Calculated properties

r2SCAN shifted to the HSE06 gap gives cubic Tb3DyN4 (space group #221) a direct optical absorption coefficient α at λ = 589 nm of 22 per μm and a theoretical maximum power conversion efficiency of a 0.5 μm thick solar cell from direct absorption of 21.8 %.